Computed values

Crystal	Symmetry	Theory	Result
K₃PuO₄(OH)₂·2H₂O	P2₁/c	r2SCAN	sizes of spin moments (with spin-orbit coupling, Pu) 0.92 μB; net spin moment (with spin-orbit coupling) 0.94 μB per formula unit
FrAl₂F₇	P2/m	HSE06	calculated least direct gap 8.93 eV; calculated band gap with spin-orbit coupling 8.52 eV; calculated least direct gap with spin-orbit coupling 8.52 eV